formula; symmetry; functional; result
KBeF3; P212121; r²SCAN; "rms displacement along one axis at 0 K (K) 0.065 Å; rms displacement along one axis at 0 K (Be) 0.066 Å; rms displacement along one axis at 0 K (F) 0.073 Å"
Cs2K2RuO4; C2/m; r²SCAN; "rms displacement along one axis at 0 K (Cs) 0.045 Å; rms displacement along one axis at 0 K (K) 0.062 Å; rms displacement along one axis at 0 K (Ru) 0.038 Å; rms displacement along one axis at 0 K (O) 0.069 Å"
BaFe2(P2O7)2; P-1; r2SCAN+U; "rms displacement along one axis at 0 K (Ba) 0.042 Å; rms displacement along one axis at 0 K (Fe) 0.039 Å; rms displacement along one axis at 0 K (P) 0.040 Å; rms displacement along one axis at 0 K (O) 0.058 Å"
SrAlSiH; P3m1; r²SCAN; "rms displacement along one axis at 0 K (Sr) 0.044 Å; rms displacement along one axis at 0 K (Al) 0.052 Å; rms displacement along one axis at 0 K (Si) 0.053 Å; rms displacement along one axis at 0 K (H) 0.135 Å"
ferruccite (NaBF4); Cmcm; r²SCAN; "rms displacement along one axis at 0 K (Na) 0.071 Å; rms displacement along one axis at 0 K (B) 0.060 Å; rms displacement along one axis at 0 K (F) 0.074 Å"
La2MgNi2; P4/mbm; r²SCAN; "rms displacement along one axis at 0 K (La) 0.041 Å; rms displacement along one axis at 0 K (Mg) 0.065 Å; rms displacement along one axis at 0 K (Ni) 0.060 Å"
O3-NaRhO2; R-3m; r²SCAN; "rms displacement along one axis at 0 K (Na) 0.059 Å; rms displacement along one axis at 0 K (Rh) 0.029 Å; rms displacement along one axis at 0 K (O) 0.050 Å"
Hf2ZrNi4Sb4; I-42m; r²SCAN; "rms displacement along one axis at 0 K (Hf) 0.029 Å; rms displacement along one axis at 0 K (Zr) 0.034 Å; rms displacement along one axis at 0 K (Ni) 0.040 Å; rms displacement along one axis at 0 K (Sb) 0.033 Å"
half-Heusler NiZnSb; -; r²SCAN; "rms displacement along one axis at 0 K (Ni) 0.044 Å; rms displacement along one axis at 0 K (Zn) 0.047 Å; rms displacement along one axis at 0 K (Sb) 0.035 Å"
SiTe; Cmc21; r2SCAN+rVV10; "rms displacement along one axis at 0 K (Si) 0.052 Å; rms displacement along one axis at 0 K (Te) 0.044 Å"
Cu2O; Pn-3m; r²SCAN; "rms displacement along one axis at 0 K (Cu) 0.056 Å; rms displacement along one axis at 0 K (O) 0.059 Å"
LaAl3(BO3)4; R32; r²SCAN; "rms displacement along one axis at 0 K (La) 0.033 Å; rms displacement along one axis at 0 K (Al) 0.043 Å; rms displacement along one axis at 0 K (B) 0.050 Å; rms displacement along one axis at 0 K (O) 0.052 Å"
Ca2CrSbO6; P21/c; r2SCAN+U; "rms displacement along one axis at 0 K (Ca) 0.047 Å; rms displacement along one axis at 0 K (Cr) 0.035 Å; rms displacement along one axis at 0 K (Sb) 0.027 Å; rms displacement along one axis at 0 K (O) 0.055 Å"
CuSO4·H2O; P-1; r²SCAN; "rms displacement along one axis at 0 K (Cu) 0.045 Å; rms displacement along one axis at 0 K (H) 0.137 Å; rms displacement along one axis at 0 K (S) 0.042 Å; rms displacement along one axis at 0 K (O) 0.063 Å"
BaTe3; P-421m; r2SCAN+rVV10; "rms displacement along one axis at 0 K (Ba) 0.045 Å; rms displacement along one axis at 0 K (Te) 0.043 Å"
BiGaRuO6; P42nm; r²SCAN; "rms displacement along one axis at 0 K (Bi) 0.027 Å; rms displacement along one axis at 0 K (Ga) 0.037 Å; rms displacement along one axis at 0 K (Ru) 0.029 Å; rms displacement along one axis at 0 K (O) 0.055 Å"